DFT results

- Sr2Pd2Ga in No. 15: r2SCAN meta-GGA formation energy -0.71 eV atom⁻¹